Calculated properties

compound  space group  theory  magnitude of the valence-band spin splitting [meV]  valence-band spin-splitting coefficient α [eV Å]  SOC-induced conduction-band spin splitting [meV]  conduction-band spin-splitting constant α [eV Å]
C8H10Cl2N6Zn  C2/c  r2SCAN+SOC  0.00  0.00  0.00  0.00